Calculated properties

Q: What does rev-vdW-DF2 give for trigonal Zr3S4Se2 (P31m, trigonal)?
A: The formation energy is -1.63 eV/atom.

Task: estimate the r2SCAN+SOC result for electrons in CsK2Sc(PO4)2 (P-3m1).
Answer: highest power factor over relaxation time (300 K) 5.1 ×10¹⁰ W/(m K² s), highest power factor over relaxation time (600 K) 17 ×10¹⁰ W/(m K² s) and highest power factor over relaxation time (900 K) 27 ×10¹⁰ W/(m K² s)

Task: estimate the r2SCAN result for orthorhombic Al2Ni3Si (Cmmm, orthorhombic).
Answer: field gradient Vzz (Al) 1.00 ×10²¹ V/m², field gradient's asymmetry (Al) 0.18, quadrupole coupling size (Al) 3.56 MHz, highest NQR line (Al) 1.06 MHz, field gradient Vzz (Si) -0.77 ×10²¹ V/m² and field gradient's asymmetry (Si) 0.33

Q: What does r2SCAN+SOC give for the (010) surface of BaCu2Ga5 (Immm) (14.2 Å film)?
A: The density of states within about 0.2 eV of the Fermi level is 0.287 states/eV per atom.

Q: What does r2SCAN give for In5Sn2 (C2/m)?
A: The interband ε2 (0.5 eV) is 148, the interband ε2 (0.75 eV) is 65, the interband ε2 (1 eV) is 45, the interband ε2 (1.25 eV) is 38, the interband ε2 (1.5 eV) is 32 and the interband ε2 (2 eV) is 25.

Q: What does HSE06 give for the H_i-V_O complex in wurtzite zinc oxide?
A: The net spin moment (charge +3) is 0 μB.

Q: What does r2SCANh give for Cs2Na2TiTe4 (C222)?
A: The calculated smallest direct gap is 2.290 eV.

Q: What does r2SCAN+rVV10 give for KTl2CuCl5 (Ibam)?
A: The electron mass (along c) is 4.4 m_e, the electron mass (along b) is 6.5 m_e and the electron mass (along a) is 7.5 m_e.

Task: estimate the r2SCAN shifted to the HSE06 gap+SOC result for K2TlBr3 (Immm).
Answer: onset of direct absorption at 1 per μm 3.96 eV, calculated onset above band gap 0.03 eV, onset of direct absorption at 10 per μm 3.99 eV, direct absorption at 589 nm 0.00 per μm and efficiency of an ideal solar cell 0.5 μm thick by direct absorption 0.0 %

Task: estimate the PBEsol, at the ground state's structure result for tetragonal AlSr2BaO4F (I4/mcm, tetragonal).
Answer: estimated depth of Ce³⁺'s 5d level below the conduction band 1.11 eV

Q: What does HSE06 give for Ba2RuInO6 (Fm-3m) (remark: not the ground state)?
A: The lowest optical phonon at the zone centre (negative if imaginary) is 71.69 cm⁻¹.

Q: What does r2SCAN+rVV10 with HSE06 band edges give for a V_S center in orthorhombic Ba2GeS4 (Pnma, orthorhombic) (Wyckoff 4c, x = 0.19, y = 0.25, z = 0.41, in the chemical potential limit that most favors the defect) (remark: further charges may be stable; The perfect crystal gains by a distortion that a defect or a carrier set off in another calculation, so it is probably unstable at 0 K, and these numbers are for the undistorted form; From another starting structure this defect rearranged the whole cell, so a lower form exists, its energies are upper limits, and its levels may be wrong)?
A: The formation energy with Fermi level at valence band top (charge +2) is -1.48 eV, the formation energy with Fermi level at valence band top (charge +1) is -0.30 eV and the formation energy with Fermi level at valence band top (charge 0) is 0.96 eV.

Task: estimate the r2SCAN+SOC result for tetragonal ErMg2 (I4_1/amd, tetragonal).
Answer: magnetic moment 0.93 μB/atom

Q: What does r2SCAN+rVV10 give for Sr2MnGaTe5 (Cmc21)?
A: The log moment slope with log volume is 0.33 and the hydrostatic bulk modulus is 28.2 GPa.

Q: What does r2SCAN+rVV10 with HSE06 band edges give for the R-3c Al2O3(0001)/R-3m RbNdS2(0001) heterointerface (remark: 4f levels left out)?
A: The valence offset (film less substrate) is -2.67 eV and the conduction offset (film less substrate) is 2.45 eV.

Task: estimate the r2SCAN result for MnPF (P-1).
Answer: rms displacement at 298 K (F, a) 0.101 Å, rms displacement at 298 K (F, b) 0.137 Å and rms displacement at 298 K (F, c) 0.121 Å

Q: What does r2SCAN give for HP-potassium triborate?
A: The rms displacement at 298 K (K, a) is 0.130 Å, the rms displacement at 298 K (K, b) is 0.129 Å, the rms displacement at 298 K (K, c) is 0.133 Å, the rms displacement at 298 K (B, a) is 0.077 Å, the rms displacement at 298 K (B, b) is 0.069 Å and the rms displacement at 298 K (B, c) is 0.073 Å.

Q: What does r2SCAN give for hexagonal SnHfIr2 (P6_3/mmc, hexagonal)?
A: The mean interband ε2 from 800 to 2500 nm is 25.

Task: estimate the r2SCAN result for La8AuSn2 (C2/m).
Answer: interband ε2 (0.5 eV) 79, interband ε2 (0.75 eV) 53, interband ε2 (1 eV) 41, interband ε2 (1.25 eV) 32, interband ε2 (1.5 eV) 28 and interband ε2 (2 eV) 18

Task: estimate the r2SCAN result for monoclinic Y5Se6 (C2/m, monoclinic).
Answer: magnetic moment 0.00 μB/atom

Q: What does r2SCAN give for rhombohedral LiTlC2O6 (R-3, rhombohedral)?
A: The electron effective mass is 1.00 m_e.

Task: estimate the HSE06 result for Fe2ScTiO6 (R3).
Answer: sizes of the largest moments within atomic spheres (Fe) 4.00 μB

Task: estimate the r2SCAN result for monoclinic ZnAu3Ba3 (C2/m, monoclinic).
Answer: resistivity times mean free path along worst axis 38.3 ×10⁻¹⁶ Ω m²

Task: estimate the r2SCAN+rVV10 result for GeBi4Te7 (P-3m1) (+3% shear strain between [1-100] and [0001]).
Answer: mean distance to the nearest neighbour 3.045 Å, shortest distance from Te to its first shell of neighbours 2.986 Å and longest distance from Te to its first shell of neighbours 3.270 Å